Computed values

* MoFeAl (I4mm): r2SCAN Neel temperature 425 K, mean field temperature 681 K, Curie Weiss temperature -410 K, magnon bandwidth 325 meV, fastest magnon speed 99 km/s
* Na4Fe2O5 (P21/c): r2SCAN Neel temperature 401 K, mean field temperature 1050 K, Curie Weiss temperature -1040 K, magnon bandwidth 116 meV, fastest magnon speed 40 km/s, slowest magnon speed 4.3 km/s
* PbFeGe3O7(OH)2·H2O (P21/m): r2SCAN+U Neel temperature 3.1 K, mean field temperature 7.3 K, Curie Weiss temperature -11 K, magnon bandwidth 1.2 meV, fastest magnon speed 0.95 km/s, slowest magnon speed 0.12 km/s